At the HSE06 level, Mg2In3AlO8 (C2/m) shows a calculated smallest direct band-gap energy Eg,dir of 3.50 eV and a calculated band gap with SOC of 3.36 eV.
According to HSE06, tetragonal K₂NaIrO₄ (I4̄) has a calculated smallest direct band-gap energy Eg,dir of 1.41 eV.